DFT results

WCs₂Br₆ [Fm-3m] was studied in vdW-DF-cx, where its unit-cell volume (Z = 4) equals 1189 Å³ and its volume per atom equals 33.02 Å³.

Within DFT-PBEsol, GaAuLi₂ [F-43m] is found to have a unit cell volume of 231.2 Å³ and a number of atoms in the cell of 16.

Within DFT-PBEsol, MnMg₃O₄ [C2/m] is found to have a unit cell volume of 154.9 Å³ and a number of formula units Z of 2.

Within r2SCAN+SOC, PdTl2F6 [P-3m1] is found to have a unit cell volume (9 atoms) of 142.8 Å³.

Pt₅Fe [P-62m] was studied in r2SCAN+rVV10, where its conventional cell volume (6 atoms) equals 88.82 Å³.

Within DFT-PBEsol, In₂Rh₄HfSi [P4/mmm] is found to have a conventional cell volume (Z = 1) of 123.4 Å³.

Within DFT-r2SCAN, Zn₄Au₆Ag [I-42m] is found to have a volume of the unit cell of 383.0 Å³, a number of formula units Z of 2 and a volume per atom of 17.41 Å³.

Within PET-MAD-S 1.6+D3(BJ) (machine-learned potential), ordered W₀.₅Mo₀.₅S₁.₂₅Se₀.₇₅ [Cm] is found to have a cell volume (24 atoms) of 452.5 Å³ and a volume per atom of 18.85 Å³.

Nb₂TaZrN₄ [R-3m] was studied in MACE-MPA-0 (machine-learned potential), where its cell volume (hexagonal axes) equals 272.0 Å³ and its number of atoms in the cell equals 24.

Cs₃H₂F [Cmcm] was studied in PBEsol+D3, where its unit cell volume (24 atoms) equals 672.5 Å³ and its volume per atom equals 28.02 Å³.

MoPd2Cu [P4/mmm] was studied in DFT-r2SCAN, where its unit-cell volume (Z = 1) equals 56.36 Å³.

Within DFT-PBEsol, AlWMo [Cmcm] is found to have a cell volume V of 182.9 Å³ and a number of atoms in the cell of 12.

In₂Ti₆O [C2/m] was studied in DFT-r2SCAN, where its unit-cell volume (18 atoms) equals 293.2 Å³ and its volume per atom equals 16.29 Å³.

Within PET-OMat-S (machine-learned potential), NbCoSn [F-43m] is found to have a volume of the conventional unit cell of 213.3 Å³ and a number of atoms in the cell of 12.

cubic BiRb₃ was studied in DFT-PBEsol, where its unit cell volume (16 atoms) equals 708.3 Å³.

Within DFT-r2SCAN, wurtzite GeC is found to have a unit cell volume (4 atoms) of 47.61 Å³.